With DFT (r2SCAN), we obtain for GeRuS [Pmn21] (at 300 K) a κ_lat (a axis) of 13 W/m·K, a κ_L along b of 16 W/m·K and a κ_L along c of 18 W/m·K.
With r2SCAN+rVV10, we obtain for ZnBa₂GeN [P2₁/m] a magnitude of C_Q(Ge) of 58.3 MHz, a max. NQR freq. (Ge) of 9.19 MHz, a main component V_zz of the EFG tensor at N of 1.68 ×10²¹ V/m², an electric field gradient asymmetry η at the nitrogen nucleus of 0.16, a magnitude of C_Q(N) of 0.830 MHz and a max. NQR freq. (N) of 0.655 MHz.
Calculations on C₁₈H₁₀F₁₂I₂N₂ [P1̄] with r2SCAN+rVV10 yield an energy above the convex hull of 317 meV per atom, an atomisation energy per atom of 4.79 eV/atom, a volumetric mass density of 2.40 g/cm^3 and a formation energy E_f calculated with spin–orbit coupling (SOC) of -0.579 eV/atom.
Calculations on ordered Mg₀.₅Cd₀.₅Se [P4̄m2] with r2SCAN's bands fitted to HSE06's (with spin-orbit coupling) yield a HSE06 band gap of the underlying bands, including spin–orbit coupling of 2.36 eV.
Calculations on V₂HfCeO₆ [P1] with r2SCAN+U yield a total magnetic moment per atom of 0.00 μB per atom.
With DFT (r2SCAN), we obtain for AlGaAs₂(001) covered by Pt₇Cu an interfacial energy per unit area (γ_int) of -0.69 J/m^2.
Calculations on YSrNaCl₆ [P3̄1c] with r2SCAN+rVV10 yield a m_e* of 2.10 m_e.
With DFT (r2SCAN), we obtain for the ordered W₀.₅Mo₀.₅Si (110) surface [P4mm] (d_slab = 11.2 Å) a work function of 4.51 eV.